{"formula": "tetragonal AgAl2LiSe4", "sg": "I-4, no. 82", "xc": "r2SCAN+D3(BJ)", "conventional cell volume (Z = 2) [Å³]": 375.0}
{"formula": "tetragonal Ir2MgV", "sg": "P4/mmm, no. 123", "xc": "r2SCAN meta-GGA", "conventional cell volume [Å³]": 57.60, "number of formula units Z": 1}
{"formula": "Hf3MoC4", "sg": "Pm-3m", "xc": "DFT (PBE)", "conventional cell volume (Z = 1) [Å³]": 95.93, "volume per atom [Å³]": 11.99}
{"formula": "Ta2O5", "sg": "C2/m", "xc": "SevenNet-0 (machine-learned potential)", "remark": "doubtful: it relaxed to a cell whose proportions differ from the given one's by over 8%", "conventional cell volume (14 atoms) [Å³]": 264.2}
{"formula": "monoclinic Ba3InIr", "sg": "P2_1/c, no. 14", "xc": "r2SCAN meta-GGA", "conventional cell volume (Z = 4) [Å³]": 787.8, "volume per atom [Å³]": 39.39}
{"formula": "alpha-MgO4S", "xc": "r2SCAN meta-GGA", "conventional cell volume (24 atoms) [Å³]": 261.7}
{"formula": "K2NiF4-type CrO4Sr2", "xc": "DFT (PBEsol)", "conventional cell volume (Z = 2) [Å³]": 176.2}
{"formula": "tetragonal AsGa3N2", "sg": "I-4m2, no. 119", "xc": "PET-OMAD-S (machine-learned potential)", "conventional cell volume [Å³]": 174.5, "number of formula units Z": 2}
{"formula": "orthorhombic AgAuPd2", "sg": "Pmm2, no. 25", "xc": "DFT (PBEsol)", "conventional cell volume [Å³]": 62.51, "number of formula units Z": 1}
{"formula": "fct FePt", "xc": "HSE06 hybrid DFT", "conventional cell volume [Å³]": 28.34, "number of atoms in the cell": 2}
{"formula": "tetragonal Ir5Pt4", "sg": "I4/mmm, no. 139", "xc": "r2SCAN meta-GGA", "conventional cell volume (18 atoms) [Å³]": 264.6, "volume per atom [Å³]": 14.70}
{"formula": "Hg2CdTe2S", "sg": "Cmc21", "xc": "r2SCAN+rVV10", "conventional cell volume (Z = 4) [Å³]": 749.8}
{"formula": "rhombohedral HfMgO6SnZn", "sg": "R3, no. 146", "xc": "DFT (PBEsol)", "conventional cell volume (hexagonal axes) [Å³]": 339.5, "number of atoms in the cell": 30}
{"formula": "monoclinic Al4CuSb4Te", "sg": "Cm, no. 8", "xc": "DFT (PBEsol)", "conventional cell volume (Z = 2) [Å³]": 564.9}
{"formula": "V3Ru", "sg": "Pm-3n", "xc": "DFT-LDA", "conventional cell volume [Å³]": 102.3, "number of formula units Z": 2, "volume per atom [Å³]": 12.79}
{"formula": "ErCl3", "sg": "C2/m", "xc": "r2SCAN meta-GGA", "conventional cell volume (16 atoms) [Å³]": 497.0}
{"formula": "rutile TiO2", "sg": "P42/mnm", "xc": "DFT-LDA", "conventional cell volume [Å³]": 60.35, "number of atoms in the cell": 6, "volume per atom [Å³]": 10.06}
{"formula": "orthorhombic Ga2O4Zn", "sg": "Cmcm, no. 63", "xc": "DFT (PBEsol)", "conventional cell volume (Z = 4) [Å³]": 265.8}
{"formula": "monoclinic O4PbZr", "sg": "P2/c, no. 13", "xc": "r2SCAN meta-GGA", "conventional cell volume (12 atoms) [Å³]": 157.9, "volume per atom [Å³]": 13.16}
{"formula": "trigonal Al3Pt2", "sg": "P-3m1, no. 164", "xc": "PBE+D3", "conventional cell volume [Å³]": 78.95, "number of formula units Z": 1, "volume per atom [Å³]": 15.79}
{"formula": "rhombohedral Ge4MgTe2", "sg": "R-3m, no. 166", "xc": "HSE06+D3", "conventional cell volume (hexagonal axes, Z = 3) [Å³]": 530.7}
{"formula": "monoclinic PtS2Se2Sn", "sg": "C2/m, no. 12", "xc": "r2SCAN+D3(BJ)", "conventional cell volume [Å³]": 532.6, "number of atoms in the cell": 24}
{"formula": "monoclinic Hf2S2Se4Zr", "sg": "C2/m, no. 12", "xc": "rVV10", "conventional cell volume [Å³]": 448.7, "number of formula units Z": 2, "volume per atom [Å³]": 24.93}
{"formula": "tetragonal HfSeSi", "sg": "P4/nmm, no. 129", "xc": "r2SCAN+rVV10", "conventional cell volume [Å³]": 108.5, "number of formula units Z": 2}